HgLi2GeS2Se2 (Fmm2) was studied in HSE06, where its conventional cell volume (Z = 4) equals 733.8 Å³. hexagonal NiSe (P63/mmc) was studied in LDA, where its conventional cell volume equals 57.24 Å³, its number of atoms in the cell equals 4 and its volume per atom equals 14.31 Å³. Within r2SCAN+rVV10, Bi2Ba2O5 (P21/c) is found to have a conventional cell volume of 329.4 Å³, a number of atoms in the cell of 18 and a volume per atom of 18.30 Å³. Within r2SCAN, ZrNb3Fe8 (R3m) is found to have a conventional cell volume (hexagonal axes, 36 atoms) of 503.3 Å³. Mg2CdO3 (P-3m1) was studied in LDA, where its conventional cell volume equals 61.05 Å³ and its number of atoms in the cell equals 6. Within r2SCAN, ScNi2Si3 (I4/mmm) is found to have a conventional cell volume (Z = 4) of 336.7 Å³. BiSrRb (P4/nmm) was studied in MACE-MPA-0 (machine-learned potential), where its conventional cell volume equals 281.4 Å³ and its number of atoms in the cell equals 6. Within PBE, YGaIn2N4 (Cm) is found to have a conventional cell volume of 248.4 Å³ and a number of formula units Z of 2. Within r2SCAN, LiCeZn7Co15S32 (R3m) is found to have a conventional cell volume (hexagonal axes) of 2715 Å³ and a number of atoms in the cell of 168. ZnMgNI (R3m) was studied in PBE, where its conventional cell volume (hexagonal axes, Z = 3) equals 211.0 Å³. InLi3Sb2 (Ibam) was studied in r2SCAN, where its conventional cell volume equals 582.0 Å³ and its number of atoms in the cell equals 24. InGaAl4N6 (Cm) was studied in PBE, where its conventional cell volume (24 atoms) equals 279.4 Å³ and its volume per atom equals 11.64 Å³.